Computed values

compound & space group & experimental value & functional & compression modulus [GPa] \\
\hline
PdAg4Au5 & P4/mmm & - & r²SCAN & 134 \\
Fe5B2Sb & I4/mcm & - & r²SCAN & 137 \\
TiTaO$_4$ & #35 & - & r²SCAN & 221 \\
dicalcium cuprate & #71 & - & optB88-vdW & 119 \\
CrRuAs$_2$ & #31 & - & r²SCAN & 140 \\
SiTeS & #14 & - & r2SCAN+rVV10 & 14 \\
Mn2Co8Ru10B & R-3m & - & r²SCAN & 230 \\
SrO & Pm-3m & SrO (Fm-3m): bulk modulus = 91 GPa & r2SCAN+rVV10 & 106 \\